* monoclinic Al2GaIn3P6 (Pm), neutral phosphorus vacancy defect (Vac_P) (site 5 of 6), supercell size: 24 atoms: r2SCAN meta-GGA mean outward relaxation of the nearest neighbours around the defect -0.165 Å, maximum displacement of a host atom from its unrelaxed position 0.707 Å